Computed values

Crystal  Space group  Functional  Result
Ca3Mg4Si4  Immm  r2SCAN  C44 46.6 GPa; C55 39.0 GPa; C66 57.2 GPa
CaCuO(AsO4)  P212121  r2SCAN  C44 28.2 GPa; C55 42.7 GPa; C66 46.9 GPa
BaCa2SbAs  P4mm  r²SCAN+rVV10  C11 55.2 GPa; C12 11.9 GPa; C13 22.4 GPa; C33 31.1 GPa; C44 4.8 GPa; C66 19.8 GPa
TaNbO4  C2/m  r2SCAN  C11 349 GPa; C12 154 GPa; C13 114 GPa; C22 325 GPa; C23 106 GPa; C33 285 GPa
triclinic C3H10BaNO9P3  P-1  r²SCAN+rVV10  C44 19.2 GPa; C55 14.9 GPa; C66 14.7 GPa; C14 4.9 GPa; C15 1.4 GPa; C16 -5.3 GPa
monoclinic Ba8PdAgAu2  P2/m  r2SCAN  C11 21.5 GPa; C12 9.7 GPa; C13 13.2 GPa; C22 26.1 GPa; C23 14.5 GPa; C33 26.2 GPa
Zr4N  Cmce  r2SCAN  C11 251 GPa; C12 60.2 GPa; C13 90.8 GPa; C22 220 GPa; C23 51.8 GPa; C33 198 GPa
orthorhombic Zr3PdPt2ZnAl2  Amm2  r2SCAN  C44 68.4 GPa; C55 89.9 GPa; C66 87.5 GPa
tetragonal YPd9Ag2  P4/mmm  r2SCAN  C11 185 GPa; C12 130 GPa; C13 136 GPa; C33 185 GPa; C44 71.3 GPa; C66 63.8 GPa
Sr2PtCuN  P4/mmm  r2SCAN  C11 133 GPa; C12 37.3 GPa; C13 33.9 GPa; C33 197 GPa; C44 27.0 GPa; C66 37.7 GPa
tetragonal ordered Mg0.5Zn0.5Cu2In  P4/mmm  r2SCAN  C11 179 GPa; C12 35.3 GPa; C13 92.2 GPa; C33 121 GPa; C44 71.1 GPa; C66 15.2 GPa
L12 Pd3Au  -  r2SCAN  C11 208 GPa; C12 157 GPa; C44 72.8 GPa
monoclinic Zr3Fe2Ga4  C2/m  r2SCAN  C11 202 GPa; C12 99.1 GPa; C13 54.2 GPa; C22 226 GPa; C23 65.8 GPa; C33 236 GPa
tetragonal Hf2MoAl  P4/mmm  r2SCAN  C11 225 GPa; C12 103 GPa; C13 95.9 GPa; C33 193 GPa; C44 68.7 GPa; C66 79.3 GPa
monoclinic Au3Ge4  C2/m  r2SCAN  C46 3.7 GPa
monoclinic Sn3TeSe6  P2_1/m  r²SCAN+rVV10  C46 6.6 GPa
NbTeBr3  P2/c  r²SCAN+rVV10  C46 -0.8 GPa
tetragonal Ba5Si2Sb  I4/mcm  r2SCAN  C11 56.0 GPa; C12 17.4 GPa; C13 18.3 GPa; C33 38.3 GPa; C44 18.4 GPa; C66 20.3 GPa
NiAs-type manganese antimonide  -  r2SCAN  C11 102 GPa; C12 49.1 GPa; C13 31.7 GPa; C33 75.9 GPa; C44 49.0 GPa
trigonal SrGaGeH  P3m1  r2SCAN  C11 143 GPa; C12 31.7 GPa; C13 21.2 GPa; C33 73.5 GPa; C44 41.3 GPa; C14 -15.4 GPa
hexagonal SrNiCu  P-6m2  r2SCAN  C11 113 GPa; C12 54.9 GPa; C13 37.3 GPa; C33 79.2 GPa; C44 29.0 GPa
Y2GeS5  P21/c  r2SCAN  C11 98.3 GPa; C12 67.6 GPa; C13 48.1 GPa; C22 106 GPa; C23 28.8 GPa; C33 108 GPa
tetragonal Sc3Ga2Al  P4/mmm  r2SCAN  C11 98.3 GPa; C12 73.4 GPa; C13 75.6 GPa; C33 93.5 GPa; C44 82.0 GPa; C66 82.3 GPa
hexagonal Ti2Ge  P-62m  r2SCAN  C11 259 GPa; C12 89.7 GPa; C13 97.9 GPa; C33 190 GPa; C44 93.5 GPa
monoclinic BaAg2GeSe2S2  C2  r²SCAN+rVV10 and r²SCAN  C46 -4.2 GPa
orthorhombic RbBe2B2O4(BO3)  Pmn2_1  r2SCAN  C44 10.2 GPa; C55 65.4 GPa; C66 40.7 GPa
orthorhombic Ti2FeB2  Cmmm  r2SCAN  C44 119 GPa; C55 204 GPa; C66 125 GPa
orthorhombic Ta2Nb10Sn3As  Pmmm  r2SCAN  C44 45.5 GPa; C55 46.2 GPa; C66 43.9 GPa
τ-boride Ni21B6Sb2  -  r2SCAN  C11 325 GPa; C12 187 GPa; C44 86.4 GPa
orthorhombic Y3AlC3  Pmma  r²SCAN+rVV10  C44 54.4 GPa; C55 53.5 GPa; C66 52.2 GPa
Sc6CuAu5  Cmmm  r2SCAN  C44 45.3 GPa; C55 56.1 GPa; C66 30.6 GPa
monoclinic La8IrAl2  C2/m  r2SCAN  C11 59.2 GPa; C12 29.7 GPa; C13 30.3 GPa; C22 67.6 GPa; C23 34.3 GPa; C33 71.9 GPa